SnBa3TeS4 [Cmcm], Sb substitutional on Sn (SbSn) by DD-RSH-CAM (remark: further charges may be stable) -> (-/+) level relative to the valence band maximum 2.05 eV, (-/+) level's depth below the conduction band minimum 1.32 eV
4H-silicon carbide, complex of a B substitutional on Si and a B substitutional on C (BSi–BC) by HSE06 -> spin magnetic moment in the 0 charge state 0 Bohr magnetons, spin magnetic moment in the -1 charge state 1 Bohr magnetons, spin magnetic moment in the -2 charge state 0 Bohr magnetons
C13H11BrO2 [P21] by r2SCAN+rVV10 -> mean Bader charge on carbon atoms 0.14 e, mean Bader charge on hydrogen atoms 0.05 e, mean Bader charge on oxygen atoms -1.18 e, mean Bader charge on bromine atoms -0.11 e
Zn3RhLa [P21/m] by r2SCAN -> R(450 nm) 52 %, R(550 nm) 55 %, R(633 nm) 56 %, R(650 nm) 57 %
Ga2AlGe [P4/mmm] by WC -> lowest ω_opt(Γ) (< 0 if imaginary) -62.55 cm⁻¹
CuScSnTe3 [P21/m] by r2SCAN+rVV10 shifted to the HSE06 gap -> calculated E_onset − Eg 0.74 eV, absorption threshold for vertical transitions at α = 10 μm⁻¹ 1.94 eV, linear absorption coefficient (direct transitions, 589 nm) 41 per μm, theoretical maximum power conversion efficiency of a 0.5 μm thick solar cell from direct absorption 15.3 %
Pb2InPt2RhCe3 [Amm2] by r2SCAN -> plasma energy ħω_p 2.15 eV, √⟨v_F²⟩ 1.96 ×10⁵ m/s, ρλ 26.9 ×10⁻¹⁶ Ω m², ħω_p,min 1.57 eV, maximum Drude plasma frequency 2.92 eV, resistivity–mean free path product along the best axis 14.1 ×10⁻¹⁶ Ω m²
Pt3Ta2 [Cmcm] by r2SCAN -> E_form -0.69 eV atom⁻¹
KLiCrO4 [Pna21] by r2SCAN -> energy separation ΔE to the next valence band 0.00 eV
IrReTi2 [P4/mmm] by r2SCAN+DMFT at 600 K with a fixed double counting, paramagnetic -> DMFT spectral gap in the paramagnetic state 0.0 eV, mass enhancement m*/m from DFT+DMFT 1.05, DMFT electronic specific heat coefficient per formula unit 1.8 mJ/(mol K²), maximum DMFT instantaneous local moment √⟨m_z²⟩ 1.54 Bohr magnetons, max. long-lived local moment mz (DMFT, PM phase) 0.03 Bohr magnetons
In2IrLa [Cmcm], (100) slab, In2IrLa termination above In2IrLa by r2SCAN -> work function Φ 3.78 eV
Si3N4 glass, Pb substitutional on Si (PbSi), mean over sites by HSE06 (remark: this method failed its lab check in oxides; a learned potential made the glass; only 3 of 6 sites gave a value) -> U_eff = E(q+1) + E(q−1) − 2E(q) at q = -1 0.20 eV